Zr3S5Se (R3, no. 146) | rVV10 | unit-cell volume (hexagonal axes, 27 atoms): 638.2 Å³